First-principles data

PBE gives CdZnSeTe (R3m, #160) a volume of the unit cell (hexagonal axes) of 355.1 Å³ and a number of formula units Z of 3.
HSE06 predicts that Ag4In4Se3S5 (P1, #1) has a volume of the unit cell of 416.6 Å³ and a number of formula units Z of 1.
r²SCAN+rVV10 gives Bi4MnSe7 (Cm, #8) a volume of the unit cell of 661.4 Å³, a number of formula units Z of 2 and a volume per atom of 27.56 Å³.
PBEsol predicts that Sn2GeSi5 (P3m1, #156) has a volume of the unit cell of 189.2 Å³ and a number of atoms in the cell of 8.
SevenNet-0 (machine-learned potential) predicts that TiNbO4 (I-4m2, #119) has a volume of the unit cell of 152.1 Å³ and a number of atoms in the cell of 12.
r²SCAN+D4 predicts that CoB (Pnma, #62) has a volume of the unit cell of 59.92 Å³, a number of atoms in the cell of 8 and a volume per atom of 7.490 Å³.
r2SCAN predicts that gamma-TiCu (P4/nmm, #129) has a volume of the unit cell of 56.40 Å³, a number of formula units Z of 2 and a volume per atom of 14.10 Å³.
SevenNet-l3i5 (machine-learned potential) predicts that InGa4AlN6 (Cm) has a volume of the unit cell (Z = 2) of 292.2 Å³.
r²SCAN+rVV10 gives Cd3BeSe4 (P-43m, #215) a volume of the unit cell of 200.9 Å³ and a number of formula units Z of 1.
LDA gives CaTe (P63/mmc, #194) a volume of the unit cell (4 atoms) of 121.5 Å³.
rMS-RPBEl predicts that Mg2Ga6N (Fm-3m, #225) has a volume of the unit cell (Z = 4) of 650.1 Å³ and a volume per atom of 18.06 Å³.
MACE-MPA-0 (machine-learned potential) gives TiCo5 (F-43m) a volume of the unit cell (24 atoms) of 287.1 Å³.
r2SCAN gives Ca2LaNbO6 (P21/c) a volume of the unit cell of 279.5 Å³, a number of atoms in the cell of 20 and a volume per atom of 13.98 Å³.
TPSS predicts that Sr2TiZrO6 (P4/mmm, #123) has a volume of the unit cell of 132.7 Å³ and a number of atoms in the cell of 10.
PBEsol gives Cd2Ta3 (P4/mbm, #127) a volume of the unit cell of 185.4 Å³ and a number of atoms in the cell of 10.
r2SCAN gives U3SiN (Pm-3m, #221) a volume of the unit cell of 99.20 Å³, a number of atoms in the cell of 5 and a volume per atom of 19.84 Å³.